First-principles data

[Boltzmann equation in r2SCAN] Li₂KAs [Pmmn], temperature: 300: κ_l,avg at room temperature (r²SCAN) = 2.58 W/(m·K), κ_lat along the lowest-conductivity axis (T = 300 K, BTE, r²SCAN) = 1.44 W/(m·K), highest-to-lowest directional ratio of lattice thermal conductivity κ_l at room temperature obtained by solving the BTE with r2SCAN force constants = 2.84, mean fractional phonon linewidth at room temperature from r²SCAN Boltzmann transport calculations = 2.80 %, wave-like tunneling fraction of the lattice thermal conductivity at room temperature from the Boltzmann transport equation with r2SCAN = 4.00 %
[Boltzmann equation in r2SCAN] hexagonal La₂O₂S, temperature: 300: κ_l,avg at room temperature (r²SCAN) = 10.65 W/(m·K), κ_lat along the lowest-conductivity axis (T = 300 K, BTE, r²SCAN) = 8.61 W/(m·K), highest-to-lowest directional ratio of lattice thermal conductivity κ_l at room temperature obtained by solving the BTE with r2SCAN force constants = 1.36, mean fractional phonon linewidth at room temperature from r²SCAN Boltzmann transport calculations = 1.71 %, wave-like tunneling fraction of the lattice thermal conductivity at room temperature from the Boltzmann transport equation with r2SCAN = 1.21 % [experimental value: thermal conductivity 0.05 W/(cm K), or 5 W/(m K) (hexagonal, single crystal)]